DFT results

Within PBEsol+DMFT, Ti6HfNb2In3 in Cmmm is found to have a coefficient of the T-linear term in the electronic heat capacity of 41.53 mJ/(mol K²).